DFT results

compound	symmetry	system	method	remark	calculated band gap [eV]
PdNaCsSb₂	No. 63	-	r2SCAN+rVV10	-	0.78
NaHgPS4	I-4	(100) surface, 15.9 Å film	DFT-r2SCAN	doubtful: the cells may differ in a second way, such as a distortion that only some of them made, so their differences needn't come from the stated change	2.57
TiZrCSe	No. 164	-	DFT-r2SCAN	-	0.00
InNi₂Mg₆	No. 71	-	DFT-r2SCAN	-	0.00
Ge₂Se	No. 63	P = 2 GPa	HISS	doubtful	0.24
LaZr2Pd2	I4/mmm	-	DFT-PBEsol	-	0.00
ZnMg₃S₃Te	No. 160	fixed Cd₃ZnS₃Te cell	HISS	-	3.08
YSbO₄	No. 2	-	DFT-HSE06	-	4.35
Os₂FeZrB₂	No. 65	120° spiral magnetic order	DFT (LDA)	-	0.00
Sn₂Ga₂Mg₂Ca	No. 71	-	DFT-r2SCAN	-	0.00
Zr₂Hf₂Se₇Te	No. 6	uniaxial strain ∥ [100]: +0.75%	BEEF-vdW	-	0.00
Fe₃Ce₂LaGe₉	No. 42	+1.5% biaxial (001) strain at constant perpendicular cell length	DFT-HSE06	-	0.00
Cr₂Ta₅	No. 166	-	DFT (LDA)	-	0.00
InGa2P2As	I-4m2	-	DFT-HSE06	-	1.61
MoN₂ (molybdenum dinitride)	No. 187	-3% equibiaxial strain in (0001)	OFR2	-	0.95
YAsO₃	No. 160	fixed InAsO₃ cell	TASK	-	5.82
VNbS₅	No. 129	-	DFT-HSE06	-	0.00
Al2Te2Se	Imm2	-	DFT-HSE06	-	2.70
Pb2CuO2IBr	Cm	-	DFT-HSE06	-	1.47
Ra2CrH6	Fm-3m	-	DFT-HSE06	-	0.00
scheelite calcium tungstate	-	uniaxial strain ∥ [001]: +1%	r2SCAN+D3(BJ)	-	4.61
Sr4Al3Si	Pmm2	-	DFT-r2SCAN	-	0.00
In₅P₄As	No. 82	-	DFT-HSE06	-	1.17
Ca₂Rb₂CsF₇	No. 139	-	DFT-r2SCAN	-	7.01